Calculated properties

We ran DFT (r2SCAN) on BiSnIrO6 (space group P-31c) and found that its Curie temperature is 105 K, its magnetic transition temperature from mean-field theory (MFT) is 140 K, its Weiss temperature θW is 140 K and its total magnon bandwidth W_mag is 53 meV.